Simulation summary

Formula	Space group	System	Theory	Remark	Result
monoclinic BGa7N8	Cm, monoclinic	N_i center	r²SCAN with HSE06 band edges	further charges may be stable	zero-phonon transition energy for electron capture by the q = +1 defect 2.25 eV; lattice reorganization energy λ (e⁻ capture, initial q = +1) 0.78 eV; mean energy of the phonons coupled to electron capture by a center of charge +1 88 meV; lower bound to the Huang-Rhys S factor for electron capture at a centre in charge state +1 8.8; classical CC-diagram barrier to nonradiative electron trapping by a defect of charge +1 0.70 eV; PL peak position for radiative electron capture by the +1 charge state 1.47 eV
Ba2MgAs2	Cmc21	interstitial Mg	r²SCAN+rVV10 with HSE06 band edges	further charges may be stable	0–0 transition energy for hole capture starting from charge state 0 1.08 eV; Franck–Condon relaxation energy on hole trapping by the 0 charge state 0.26 eV; average phonon energy ⟨ħω⟩ for hole trapping at a defect of charge 0 22 meV; classical barrier for nonradiative hole capture in charge state 0 0.64 eV; Eem (radiative h⁺ capture, initial charge 0) 0.82 eV; emission bandwidth at room temperature for hole capture by a center of charge 0 0.28 eV
SrZr(PO4)2	P-1	interstitial O	r²SCAN with HSE06 band edges	-	zero-phonon transition energy for electron capture by the q = -1 defect 3.09 eV; lattice reorganization energy λ (e⁻ capture, initial q = -1) 1.93 eV; mean energy of the phonons coupled to electron capture by a center of charge -1 86 meV; classical CC-diagram barrier to nonradiative electron trapping by a defect of charge -1 0.18 eV; PL peak position for radiative electron capture by the -1 charge state 1.17 eV; 300 K emission peak width (FWHM) for capture of a CBM electron by the -1 charge state 0.99 eV
trigonal MgSSeZn	P3m1, trigonal	Vac_Se center	r²SCAN with HSE06 band edges	further charges may be stable	zero-phonon transition energy for electron capture by the q = +2 defect 1.44 eV; lattice reorganization energy λ (e⁻ capture, initial q = +2) 1.26 eV; mean energy of the phonons coupled to electron capture by a center of charge +2 16 meV; lower bound to the Huang-Rhys S factor for electron capture at a centre in charge state +2 77.7; classical CC-diagram barrier to nonradiative electron trapping by a defect of charge +2 0.01 eV
monoclinic La2O7Si2	C2/m, monoclinic	Eu_La center	r²SCAN with HSE06 band edges	-	0–0 transition energy for hole capture starting from charge state -1 3.82 eV; Franck–Condon relaxation energy on hole trapping by the -1 charge state 1.09 eV; average phonon energy ⟨ħω⟩ for hole trapping at a defect of charge -1 58 meV; lower bound on the Huang–Rhys factor S for hole capture in charge state -1 18.8; classical barrier for nonradiative hole capture in charge state -1 1.70 eV; Eem (radiative h⁺ capture, initial charge -1) 2.73 eV
monoclinic GaNbO4	C2/m, monoclinic	Vac_O center, site 4i at 0.14 0 0.02	r²SCAN with HSE06 band edges	-	0–0 transition energy for hole capture starting from charge state 0 2.98 eV; Franck–Condon relaxation energy on hole trapping by the 0 charge state 1.68 eV; average phonon energy ⟨ħω⟩ for hole trapping at a defect of charge 0 39 meV; lower bound on the Huang–Rhys factor S for hole capture in charge state 0 43.4; Eem (radiative h⁺ capture, initial charge 0) 1.30 eV
SiSe2	I-42d	Si vacancy	r²SCAN+rVV10 with HSE06 band edges	further charges may be stable	0–0 transition energy for hole capture starting from charge state -1 1.83 eV; Franck–Condon relaxation energy on hole trapping by the -1 charge state 0.88 eV; average phonon energy ⟨ħω⟩ for hole trapping at a defect of charge -1 18 meV; lower bound on the Huang–Rhys factor S for hole capture in charge state -1 48.3; classical barrier for nonradiative hole capture in charge state -1 0.25 eV; Eem (radiative h⁺ capture, initial charge -1) 0.94 eV
monoclinic AgGeO5Sb	C2/c, monoclinic	Ge_Sb center	r²SCAN with HSE06 band edges	further charges may be stable	zero-phonon transition energy for electron capture by the q = 0 defect 0.91 eV; lattice reorganization energy λ (e⁻ capture, initial q = 0) 0.74 eV; mean energy of the phonons coupled to electron capture by a center of charge 0 55 meV; lower bound to the Huang-Rhys S factor for electron capture at a centre in charge state 0 13.5; classical CC-diagram barrier to nonradiative electron trapping by a defect of charge 0 0.01 eV
tetragonal O8SiZr3	I-42m, tetragonal	Cl_O center, site 8i at 0.2 0.2 0.42	r²SCAN with HSE06 band edges	further charges may be stable	0–0 transition energy for hole capture starting from charge state 0 4.87 eV; Franck–Condon relaxation energy on hole trapping by the 0 charge state 0.75 eV; average phonon energy ⟨ħω⟩ for hole trapping at a defect of charge 0 78 meV; lower bound on the Huang–Rhys factor S for hole capture in charge state 0 9.7; classical barrier for nonradiative hole capture in charge state 0 5.62 eV; Eem (radiative h⁺ capture, initial charge 0) 4.12 eV
triclinic Ag10S11Si3	P-1, triclinic	Cr_Ag center, site 2i at 0.01 0.27 0.31	r²SCAN with HSE06 band edges	-	0–0 transition energy for hole capture starting from charge state 0 1.25 eV; Franck–Condon relaxation energy on hole trapping by the 0 charge state 0.26 eV; average phonon energy ⟨ħω⟩ for hole trapping at a defect of charge 0 33 meV; lower bound on the Huang–Rhys factor S for hole capture in charge state 0 7.8; classical barrier for nonradiative hole capture in charge state 0 0.94 eV; Eem (radiative h⁺ capture, initial charge 0) 0.99 eV
monoclinic Li5O6Re	C2/m, monoclinic	Mo_Re center	r²SCAN with HSE06 band edges	-	zero-phonon transition energy for electron capture by the q = 0 defect 2.32 eV; lattice reorganization energy λ (e⁻ capture, initial q = 0) 1.44 eV; mean energy of the phonons coupled to electron capture by a center of charge 0 56 meV; lower bound to the Huang-Rhys S factor for electron capture at a centre in charge state 0 25.9; classical CC-diagram barrier to nonradiative electron trapping by a defect of charge 0 0.13 eV; PL peak position for radiative electron capture by the 0 charge state 0.87 eV
rhombohedral SeTeZn2	R3m, rhombohedral	Te_Zn center, site 3a at 0 0 0	r²SCAN+rVV10 with HSE06 band edges	-	zero-phonon transition energy for electron capture by the q = +1 defect 0.93 eV; lattice reorganization energy λ (e⁻ capture, initial q = +1) 0.37 eV; mean energy of the phonons coupled to electron capture by a center of charge +1 16 meV; lower bound to the Huang-Rhys S factor for electron capture at a centre in charge state +1 23.2; classical CC-diagram barrier to nonradiative electron trapping by a defect of charge +1 0.22 eV; PL peak position for radiative electron capture by the +1 charge state 0.56 eV